First-principles data

Crystal	Symmetry	Theory	Result
In3AlP3As	Aem2	PET-MAD-S 1.6 (machine-learned potential)	unit-cell volume 797.2 Å³; number of atoms in the cell 32
CoNi2Ga3Ge	No. 166	DFT (r2SCAN)	conventional cell volume (hexagonal axes) 554.8 Å³; number of formula units Z 6
Li2SrSnS4	No. 121	DFT (r2SCAN)	unit cell volume (16 atoms) 358.6 Å³
Al2AsHTe	No. 156	DFT-PBEsol	unit cell volume 119.2 Å³; number of atoms in the cell 5
Zr4GaPbC2	P-6m2	DFT (r2SCAN)	conventional cell volume (8 atoms) 142.5 Å³
Ti2ReMoS8	P3m1	PBE+D3(BJ)	unit-cell volume (12 atoms) 212.5 Å³
CaMg2Sb2	No. 12	DFT (LDA)	cell volume V (Z = 2) 267.4 Å³; volume per atom 26.74 Å³
LaLuNi4Ga2	No. 187	HSE12s	unit cell volume 134.5 Å³; number of atoms in the cell 8
L12 TiCo3	No. 221	DFT-PBEsol	cell volume 44.45 Å³; number of formula units Z 1; volume per atom 11.11 Å³
CePd2Zn3	P6/mmm	DFT (r2SCAN)	volume of the conventional unit cell (Z = 1) 106.3 Å³; volume per atom 17.71 Å³
Ti2NbGe2	No. 127	DFT (r2SCAN)	unit cell volume 161.5 Å³; number of formula units Z 2
MgV2O6	No. 12	hybrid DFT (HSE06)	conventional cell volume (18 atoms) 238.2 Å³
Mg(HSeO3)2	P21/c	DFT (r2SCAN)	unit cell volume (22 atoms) 265.5 Å³; volume per atom 12.07 Å³
Al3P2N	No. 156	PET-OMAD-S (machine-learned potential)	cell volume V (Z = 1) 101.0 Å³
Sn5ZnO6	No. 6	SevenNet-l3i5+D3(BJ) (machine-learned potential)	cell volume V (Z = 1) 209.5 Å³
Fe2CoNiPd4P4	No. 121	DFT-PBEsol	volume of the conventional unit cell 294.2 Å³; number of atoms in the cell 24
CrTe2Cl	No. 63	r2SCAN+rVV10	unit cell volume 451.7 Å³; number of atoms in the cell 16; volume per atom 28.23 Å³
A15 Mo3Ge	-	DFT-PBEsol	unit-cell volume 118.5 Å³; number of formula units Z 2
Rb3SbTe4	I-43m	DFT-PBEsol	volume of the conventional unit cell 653.5 Å³; number of atoms in the cell 16
KLiZrF6	No. 149	DFT (r2SCAN)	unit-cell volume (9 atoms) 143.5 Å³; volume per atom 15.95 Å³
LaFe2C2	Fmmm	TM	volume of the conventional unit cell 242.0 Å³; number of atoms in the cell 20
NbNiAl	No. 216	MACE-MPA-0 (machine-learned potential)	unit cell volume 193.3 Å³; number of formula units Z 4; volume per atom 16.10 Å³
UAgSn	No. 194	DFT (r2SCAN)	volume of the unit cell (6 atoms) 133.9 Å³; volume per atom 22.32 Å³
ordered Sn0.5Si0.5C	No. 115	DFT (LDA)	conventional cell volume (4 atoms) 49.80 Å³
Pb2TiSnO6	Fm-3m	DFT (r2SCAN)	cell volume V (40 atoms) 516.1 Å³
Co2NbMoS6	No. 12	r2SCAN+rVV10	cell volume 2616 Å³; number of formula units Z 16; volume per atom 16.35 Å³
FeCoB2	No. 38	SevenNet-0 (machine-learned potential)	conventional cell volume 62.87 Å³; number of atoms in the cell 8
BaAg2Hg2S4	No. 49	r2SCAN+rVV10	volume of the conventional unit cell 522.5 Å³; number of formula units Z 2
Pr3RuNi	P63/m	DFT-PBE	conventional cell volume (Z = 2) 261.8 Å³; volume per atom 26.18 Å³
LuGa2AlO6	Cm	PBE+D3(BJ)	unit cell volume (Z = 2) 234.1 Å³; volume per atom 11.70 Å³
ZrNi4Zn	No. 216	MACE-MPA-0 (machine-learned potential)	volume of the conventional unit cell 314.0 Å³; number of formula units Z 4
AuInHfF6	No. 2	DFT (r2SCAN)	cell volume (Z = 8) 1033 Å³